Calculated properties

| formula | space group | case | functional | result |
|---|---|---|---|---|
| Mg2CoZn3 | R-3m | - | r2SCAN | single-crystal elastic constant C11 153 GPa; single-crystal elastic constant C12 42.7 GPa; single-crystal elastic constant C13 37.3 GPa; single-crystal elastic constant C33 184 GPa; single-crystal elastic constant C44 59.2 GPa; single-crystal elastic constant C14 11.6 GPa |
| tetragonal GeO2 | - | vacancy–Ga complex (V_O–Ga_Ge) | HSE06 | pairing energy for Ga_Ge¹⁻ + V_O²⁺ ⇌ (Ga_Ge-V_O)¹⁺ (positive = bound) 1.08 eV; pairing energy for Ga_Ge¹⁻ + V_O⁰ ⇌ (Ga_Ge-V_O)¹⁻ (positive = bound) 0.35 eV |
| CaSr3Zn2 | P4mm | - | PBEsol | density of states within about 0.2 eV of the Fermi energy 0.779 states/eV per atom; G_Hill 15.16 GPa; VRH Young's modulus 36.90 GPa; elastic constant C11 46.21 GPa; elastic constant C12 8.89 GPa; elastic constant C13 13.15 GPa |
| LiCuZnHfS4 | P222 | uniaxially strained by +1% along [010] | HSE06 | volume 21 Å^3/atom |
| ordered GeSe0.5S0.5 | P21/m | - | HSE06 + spin-orbit coupling | undoped electrical conductivity over relaxation time along the best-conducting direction at 900 K 0.0021 ×10¹⁸ per Ω m s; undoped conductivity-to-relaxation-time ratio in the second most conductive principal direction at 900 K 0.0014 ×10¹⁸ per Ω m s; smallest principal value of intrinsic σ/τ at 900 K 0.0012 ×10¹⁸ per Ω m s |
| AgMg7Hg23BS32 | Cm | - | HSEsol | volume 24 Å^3/atom |
| Ga-1212 (Sr2PrCu2GaO7) | - | - | r2SCAN | volume 13 Å^3/atom |
| Sr3PdAs4 | Immm | +1.2% biaxial strain in the (001) plane | PBEsol | density of states within about 0.2 eV of the Fermi energy 0.292 states/eV per atom; elastic strain energy 2.010 meV atom⁻¹; average in-plane stress (tensile positive) 1.029 GPa |
| alpha-Sr2Cu(BO3)2 | - | - | r2SCAN | one-dimensional rms displacement of Sr atoms at 0 K 0.041 Å; one-dimensional rms displacement of Cu atoms at 0 K 0.040 Å; one-dimensional rms displacement of B atoms at 0 K 0.054 Å; one-dimensional rms displacement of O atoms at 0 K 0.060 Å |
| Zr9In2Sn | P4/mmm | - | r2SCAN | closest Zr–Sn contact distance 3.15 Å; closest Zr–Zr contact distance 3.15 Å; closest Zr–In contact distance 3.16 Å |
| At2Br | C2 | two-dimensional (2D) nanosheet, 4 ML | rVV10 | cleavage energy E_cl 0.3 J/m^2 |
| LaBi3Ti3O12 | Pc | - | r2SCAN | single-crystal elastic constant C46 -0.7 GPa |